Computed values

We ran DFT-LDA on AgAlTe$_2$ (silver aluminum telluride) (P$\bar{4}$m2, no. 115) and found that its unit-cell volume (Z = 1) is 115.5 Å³.